According to DFT-r2SCAN, Sc8PdAu2 in C2/m has a theoretical band gap of 0.00 eV.
At the DFT-HSE06 level, KGaO2 in Pbca shows a theoretical band gap of 4.95 eV.